When InAuPd<sub>3</sub>Sr (space group P-6m2, #187) is calculated with r²SCAN, the mean Sr Bader volume is 19.3 Å³, the mean Pd Bader volume is 21.0 Å³, the mean Au Bader volume is 21.9 Å³ and the mean In Bader volume is 18.3 Å³.